We ran r2SCAN on O6PbSr2Ti (P21/c) and found that its electrons per atom (filled shells, O 2p) is 5.1 and its band centre from the valence band top (filled shells, O 2p) is -1.59 eV.